Simulation summary

PBEsol+DMFT predicts that HfCo3Al2 in P-3m1 has a largest lasting moment of a d shell in the paramagnet of 0.315 μB and a largest instantaneous moment of a d shell of 1.400 μB.

r2SCAN+rVV10 gives K2AgMgBr5 in Cmc21 a volume of 29.0 Å³/atom.

r2SCAN meta-GGA gives NaPt3Be2 in P4/mmm a magnetic moment of 0.00 μB/atom.

r2SCAN shifted to the HSE06 gap gives Cs4Zn2PbSn in Amm2 a refractive index at long wavelengths of 3.18, an electronic permittivity of 10.1, a refractive index at 589 nm of 3.29, a birefringence at long wavelengths of 0.749, a birefringence at 589 nm of 1.039 and an onset of direct absorption at 1 per μm of 0.99 eV.

r2SCAN meta-GGA gives CaThV2O8 in I-4m2 a field gradient Vzz (Ca) of 1.40 ×10²¹ V/m², a field gradient's asymmetry (Ca) of 0.00, a quadrupole coupling size (Ca) of 1.38 MHz, a highest NQR line (Ca) of 0.297 MHz, a field gradient Vzz (Th) of 2.99 ×10²¹ V/m² and a field gradient's asymmetry (Th) of 0.00.

r2SCAN+rVV10 predicts that K8Hg3CdTe4 in Pm-3m has a volume of 34.5 Å³/atom.

r2SCAN meta-GGA predicts that RhPt6Sb in P4/mmm has a states at the Fermi level per eV per atom of its element (Rh 4d) of 1.98, a states at the Fermi level per eV per atom of its element (Pt 5d) of 0.87, a states at the Fermi level per eV per atom of its element (Sb 5s) of 0.17 and a states at the Fermi level per eV per atom of its element (Sb 5p) of 0.24.

r2SCAN meta-GGA predicts that Ti3Ag2 in I4/mmm has a field gradient Vzz (Ag) of -6.25 ×10²¹ V/m² and a field gradient's asymmetry (Ag) of 0.02.

PBEsol+D3(BJ) gives antifluorite Li2Te ((001) in-plane biaxial strain of -0.5%) a lowest optical phonon at the zone centre (negative if imaginary) of 295.2 cm⁻¹.

r2SCAN shifted to the HSE06 gap gives Li3MnAmN3 in R-3 a refractive index at long wavelengths of 4.91, an electronic permittivity of 24.1, a refractive index at 589 nm of 2.64, a birefringence at long wavelengths of 2.607, a birefringence at 589 nm of 0.731 and an onset of direct absorption at 1 per μm of 0.64 eV.

r2SCAN meta-GGA gives Fe3Co4Rh in P4/mmm an interband ε2 (3 eV) of 21 and an interband ε2 (5 eV) of 5.5.

r2SCAN meta-GGA predicts that Na6VO5Br in F-43m has an energy above hull of 5 meV/atom, a cohesive energy of 4.09 eV/atom and a density of 2.66 g/cm³.

PET-OMat-S (machine-learned potential) predicts that Al2Tl2SSe3 in P3m1 ((0001) in-plane biaxial strain of -1%) has a lowest optical phonon at the zone centre (negative if imaginary) of 28.49 cm⁻¹.

r2SCAN+rVV10 gives Cs2(SH)Cl in P4/nmm an electron density of states mass of 0.59 m_e, an effective density of conduction states at 300 K of 1.1e+19 per cm³, a distance to the next conduction band of 0.27 eV, a hole mass of 6.7 m_e, a hole density of states mass of 9.0 m_e and an effective density of valence states at 300 K of 6.8e+20 per cm³.

GGA-PBEsol predicts that ThBi in R-3m has a density of states within about 0.2 eV of the Fermi level of 1.062 states/eV per atom, a mean Fermi velocity of 5.464 10⁵ m/s and an energy relative to the CsCl type structure of 298.6 meV/atom.

r2SCAN meta-GGA gives Hf2ZrCo2Pd2As4 in Pm a magnetic moment of 0.00 μB/atom.